Calculated properties

1. BaSrZrTiO<sub>6</sub> [Pmmm]: DFT (PBEsol) conventional cell volume (10 atoms) 133.1 Å³
2. Cd4SSe3 [Cm]: Stillinger-Weber (force field) volume of the unit cell 431.2 Å³, number of formula units Z 2
3. Sr<sub>2</sub>Ca<sub>2</sub>Pt<sub>2</sub>Pd [R3m]: vdW-DF-C09 unit cell volume (hexagonal axes) 521.2 Å³, number of atoms in the cell 21
4. Zn<sub>2</sub>SnSiN<sub>4</sub> [Pmn2<sub>1</sub>]: r2SCAN meta-GGA cell volume V (16 atoms) 187.7 Å³, volume per atom 11.73 Å³
5. Cs<sub>2</sub>BeSiTe<sub>2</sub>Se<sub>2</sub> [C2]: r2SCAN meta-GGA unit cell volume (16 atoms) 586.9 Å³, volume per atom 36.68 Å³
6. (NH<sub>4</sub>)<sub>2</sub>Nd<sub>2</sub>(CO<sub>3</sub>)(C<sub>2</sub>O<sub>4</sub>)<sub>3</sub>·2H<sub>2</sub>O [P-1]: r²SCAN+rVV10 cell volume (Z = 2) 784.8 Å³
7. Sn<sub>3</sub>C<sub>2</sub> [I-4m2]: DFT (PBEsol) unit cell volume 363.7 Å³, number of atoms in the cell 20
8. HfZr<sub>4</sub>C<sub>4</sub>O [I4/mmm]: SevenNet-l3i5 (machine-learned potential) cell volume V (20 atoms) 257.5 Å³
9. Ca<sub>4</sub>P<sub>2</sub>HI [R-3m]: r2SCAN meta-GGA volume of the unit cell (hexagonal axes) 616.2 Å³, number of formula units Z 3, volume per atom 25.67 Å³
10. CaY<sub>2</sub>GeCl<sub>4</sub> [P-3m1]: r2SCAN meta-GGA unit cell volume (8 atoms) 223.5 Å³, volume per atom 27.94 Å³
11. Pb2Si3Ge5 [C2]: DFT (PBEsol) cell volume 493.4 Å³, number of atoms in the cell 20
12. Pt6CdAg3 [Pm]: DFT (PBEsol) conventional cell volume 156.5 Å³, number of atoms in the cell 10
13. γ-TiAl: MACE-MPA-0 (machine-learned potential) unit cell volume (2 atoms) 32.68 Å³
14. Cs<sub>2</sub>La<sub>2</sub>Sb<sub>2</sub>O [Imm2]: DFT (PBE) unit cell volume 503.2 Å³, number of atoms in the cell 14
15. CdSnO<sub>3</sub> [C2/m]: SevenNet-l3i5 (machine-learned potential) volume of the unit cell 286.0 Å³, number of formula units Z 4, volume per atom 14.30 Å³
16. PdAuSn2 [Pmma]: r2SCAN meta-GGA unit cell volume (Z = 2) 171.4 Å³